DFT results

polar orthorhombic hafnia in No. 29, substitutional La impurity at the Hf site complexed with a substitutional Zr impurity at the Hf site (LaHf–ZrHf)
functional: PBE0
remark: the host may rearrange around La_Hf–Zr_Hf(+1)
(1+/0) charge transition level above the VBM: 0.95 eV

Al50N50 glass, substitutional Ge impurity at the Al site (GeAl), averaged over sites
functional: HSE06
remark: this method failed its lab check in oxides; a learned potential made the glass
(1+/0) charge transition level above the VBM: 2.37 eV
(1+/0) charge transition level below the CBM: 1.14 eV
(0/1-) charge transition level above the VBM: 1.99 eV
(0/1-) charge transition level below the CBM: 1.53 eV
(1+/1-) charge transition level above the VBM: 2.18 eV
(1+/1-) charge transition level below the CBM: 1.33 eV